According to PBEsol, orthorhombic Rh$_2$Cu$_3$Ni$_3$ in Pmmn (superlattice, 2/2 stacking) has an average distance d$_{avg}$ from Cu to the 12 nearest atoms of 2.560 Å.